Computed values

HSE06 run on Zr6CI12 (R-3), neutral H interstitial, 38-atom cell finished: calculated max. energy gap near EF = 0.670 eV, calculated energy gap between occupied and unoccupied states = 0.526 eV, total magnetic moment per cell = 1 μB, maximum atom-resolved spin moment = 0.105 μB
r2SCAN run on Mg₂CdSe₂Te (Cm, #8), Hg_Cd, 1 out of 6 finished: calculated max. energy gap near EF = 2.270 eV, calculated energy gap between occupied and unoccupied states = 2.270 eV
r2SCAN50 run on Ti₄AlN₃ (P6₃/mmc, #194) (remark: doubtful) finished: calculated max. energy gap near EF = 1.107 eV, calculated energy gap between occupied and unoccupied states = 1.107 eV [experimental value: band gap 0 eV (a metal, no gap)]
HSE06 run on BaGdCl5 (C2/c), neutral Gd interstitial, 28-atom cell finished: calculated max. energy gap near EF = 3.360 eV, calculated energy gap between occupied and unoccupied states = 0.066 eV, total magnetic moment per cell = 38 μB, maximum atom-resolved spin moment = 7.416 μB